B₄Er₄Mn₃Ni₁₃ (Amm2) was studied in LDA, by a search for non-collinear orders (remark: 4f moments left out), where its net magnetisation with non-collinear spins allowed equals 0.00 μB per formula unit.
Ba2Fe2O5 (Ama2) was studied in r2SCAN, by a search for non-collinear orders, where its net magnetisation with non-collinear spins allowed equals 0.00 μB per formula unit.